## Hf3Al2B4 (R32), +0.8% uniaxial deformation along [1-100]
r2SCAN+SOC results
average DOS within approximately ±0.2 eV of the Fermi level: 0.112 states/eV per atom
strain energy per atom: 0.743 meV atom⁻¹
uniaxial stress (+ tensile, − compressive): 2.354 GPa

## TaMoCo (P3m1)
rSCAN results
average DOS within approximately ±0.2 eV of the Fermi level: 0.856 states/eV per atom
mean Fermi velocity ⟨v_F⟩: 3.520 10⁵ m/s
spin polarisation in the vicinity of the Fermi level: -16.80 %
largest local magnetic moment (spin contribution): 1.637 μB

## Nb2Ru (P-3m1)
DFT-r2SCAN results
average DOS within approximately ±0.2 eV of the Fermi level: 0.433 states/eV per atom

## ZnAg (R-3m), same cell size and shape as AuAg
DFT (LDA) results
average DOS within approximately ±0.2 eV of the Fermi level: 0.286 states/eV per atom
mean Fermi velocity ⟨v_F⟩: 11.99 10⁵ m/s
Drude plasma energy ħω_p averaged over directions: 8.605 eV
bare in-plane plasma frequency ω_p,ab: 8.365 eV
free-carrier plasma energy in the c direction: 9.066 eV
orientation-averaged ρλ product: 9.135 10⁻¹⁶ Ω m²

## AgHgF5 (Immm)
optB86b-vdW results
average DOS within approximately ±0.2 eV of the Fermi level: 0.389 states/eV per atom

## PtNi3 (R-3m)
DFT (LDA) results
average DOS within approximately ±0.2 eV of the Fermi level: 1.732 states/eV per atom
mean Fermi velocity ⟨v_F⟩: 2.529 10⁵ m/s
spin polarisation in the vicinity of the Fermi level: -74.91 %
largest local magnetic moment (spin contribution): 0.672 μB

## Y2Ge3Si2 (C2/m)
DFT-PBEsol results
average DOS within approximately ±0.2 eV of the Fermi level: 0.332 states/eV per atom
modulus of rigidity (Hill average): 35.85 GPa
Young's modulus (Voigt–Reuss–Hill average): 93.87 GPa
isotropic Poisson ratio (VRH): 0.309
polycrystalline longitudinal sound velocity: 4.830 km/s
shear sound speed (polycrystalline): 2.538 km/s

## NbWCN (Pm), -1.5% biaxial strain parallel to (001), zero out-of-plane strain
DFT-r2SCAN results
average DOS within approximately ±0.2 eV of the Fermi level: 0.271 states/eV per atom
average in-plane stress (σ_xx + σ_yy)/2 (tensile > 0): -7.841 GPa

## ZrNb2SiC4 (R3m)
DFT-HSE06 results
average DOS within approximately ±0.2 eV of the Fermi level: 0.146 states/eV per atom

## La2AsO2 (I4/mmm)
DFT (LDA) results
average DOS within approximately ±0.2 eV of the Fermi level: 0.215 states/eV per atom

## CoPt (P4/nmm), same cell size and shape as RuPt
MS-PBEl results
average DOS within approximately ±0.2 eV of the Fermi level: 0.830 states/eV per atom
mean Fermi velocity ⟨v_F⟩: 4.098 10⁵ m/s
spin polarisation in the vicinity of the Fermi level: -52.00 %
largest local magnetic moment (spin contribution): 2.065 μB
measured: unstrained CoPt (CuAuI type, P4/mmm): ordered moment 1.6 μB (for Co, ordered)

## Sr2NiCu, (10-10)-cut slab, about 7 Å thick, orientation given in the ordered crystal's axes, with silver in place of the outermost copper
SCAN+rVV10 results
remark: doubtful
average DOS within approximately ±0.2 eV of the Fermi level: 0.689 states/eV per atom